First-principles data

Compound  Space group  Method  Result
C13H9N5O5Zn  C2/c  r2SCAN+rVV10  field gradient Vzz (Zn) 9.12 ×10²¹ V/m²; field gradient's asymmetry (Zn) 0.86; quadrupole coupling size (Zn) 26.9 MHz; highest NQR line (Zn) 7.28 MHz
NbV2B6  P6/mmm, no. 191  r²SCAN  field gradient Vzz (Nb) 3.17 ×10²¹ V/m²; field gradient's asymmetry (Nb) 0.00; quadrupole coupling size (Nb) 24.5 MHz; highest NQR line (Nb) 4.09 MHz; field gradient Vzz (V) 2.20 ×10²¹ V/m²; field gradient's asymmetry (V) 0.00
K2TlPaTe4  P2/m  r2SCAN+rVV10  field gradient Vzz (Tl) -2.49 ×10²¹ V/m²; field gradient's asymmetry (Tl) 0.78
Fr2PuCl6  P-3m1, no. 164  r2SCAN+U  field gradient Vzz (Fr) 1.92 ×10²¹ V/m²; field gradient's asymmetry (Fr) 0.00; field gradient Vzz (Cl) 5.06 ×10²¹ V/m²; field gradient's asymmetry (Cl) 0.07; quadrupole coupling size (Cl) 9.99 MHz; highest NQR line (Cl) 5.00 MHz